According to PBE, LiH [Fm-3m] has a unit cell volume of 63.88 Å³, a number of atoms in the cell of 8 and a volume per atom of 7.986 Å³.

According to r2SCAN+rVV10, monoclinic GaZnCuSe<sub>3</sub> [No. 8] has a unit cell volume (Z = 2) of 262.2 Å³.

At the r2SCAN+rVV10 level, cubic Zr<sub>2</sub>CuTe<sub>4</sub> [No. 227] shows a unit cell volume (Z = 8) of 1583 Å³.

According to PBEsol, monoclinic ScYN<sub>2</sub> [No. 12] has a unit cell volume of 305.2 Å³, a number of formula units Z of 6 and a volume per atom of 12.72 Å³.

At the PET-OMat-S (machine-learned potential) level, Y2Pt10Cd3Ga [Amm2] shows a unit cell volume (Z = 2) of 554.8 Å³.

According to PBEsol, CaTaP2 [R-3m] has a unit cell volume (hexagonal axes) of 223.5 Å³, a number of atoms in the cell of 12 and a volume per atom of 18.63 Å³.

At the r2SCAN+rVV10 level, Cs2AgCuBr5 [P4/mmm] shows a unit cell volume (Z = 1) of 297.8 Å³ and a volume per atom of 33.09 Å³.

According to r²SCAN, orthorhombic LaSbS<sub>3</sub> [No. 62] has a unit cell volume of 475.0 Å³ and a number of formula units Z of 4.

At the PBEsol level, orthorhombic ZnAuZr<sub>2</sub> [No. 25] shows a unit cell volume (4 atoms) of 73.80 Å³.

According to rVV10, monoclinic tritin tetroxide [No. 14] has a unit cell volume (Z = 2) of 241.1 Å³.

At the PBEsol level, cubic Ga<sub>3</sub>AlAu<sub>4</sub>Zr<sub>4</sub> [No. 215] shows a unit cell volume of 242.0 Å³ and a number of formula units Z of 1.

According to r²SCAN, trigonal Rh<sub>2</sub>Ru [No. 164] has a unit cell volume of 40.96 Å³ and a number of atoms in the cell of 3.

At the r2SCAN+D3(BJ)-ATM level, orthorhombic SnW<sub>3</sub>S<sub>8</sub> [No. 44] shows a unit cell volume (Z = 2) of 467.2 Å³.

At the r²SCAN level, PbSnMoO6 [P3] shows a unit cell volume (9 atoms) of 132.0 Å³.

According to r²SCAN, hexagonal cesium auride oxide [No. 194] has a unit cell volume of 377.8 Å³ and a number of formula units Z of 2.

According to rev-vdW-DF2, 1T-platinum(IV) sulfide has a unit cell volume of 54.40 Å³, a number of atoms in the cell of 3 and a volume per atom of 18.13 Å³.